Calculated properties

With r²SCAN, we obtain for In$_2$Ni$_9$Zr (No. 166) a mean Bader basin volume (Zr) of 13.6 Å³, a mean Bader basin volume (Ni) of 12.2 Å³ and a mean Bader basin volume (In) of 16.0 Å³. Calculations on BiCaO$_5$Ta (No. 61) with r²SCAN yield a mean Bader basin volume (Ca) of 11.6 Å³, a mean Bader basin volume (Bi) of 20.4 Å³, a mean Bader basin volume (Ta) of 9.9 Å³ and a mean Bader basin volume (O) of 14.6 Å³.